Simulation summary

Calculations on CaWO4 (I41/amd) with MACE-MPA-0 (machine-learned potential) yield a unit-cell volume (24 atoms) of 380.0 Å³.
With r2SCAN-L, we obtain for Ga₄GeSiTe₂ (No. 82) a unit cell volume of 419.5 Å³ and a number of formula units Z of 2.
Calculations on La2MgNi4Sb3 (P-4m2) with r²SCAN yield a cell volume (Z = 1) of 198.1 Å³.
With r²SCAN, we obtain for WCo3 (P-6m2) a unit cell volume of 49.04 Å³ and a number of atoms in the cell of 4.
With optB88-vdW, we obtain for Ti (Im-3m) (remark: doubtful) a unit-cell volume of 33.73 Å³, a number of atoms in the cell of 2 and a volume per atom of 16.86 Å³.
Calculations on GeN₈PbSi₄ (No. 160) with GFN1-xTB (tight binding) yield a volume of the unit cell (hexagonal axes) of 419.7 Å³ and a number of formula units Z of 3.
With r2SCAN+rVV10, we obtain for Bi₄Sc₅Te (No. 87) a unit-cell volume (20 atoms) of 528.8 Å³.
With r2SCAN+rVV10, we obtain for L21 AgAuZn₂ a cell volume (16 atoms) of 245.5 Å³ and a volume per atom of 15.35 Å³.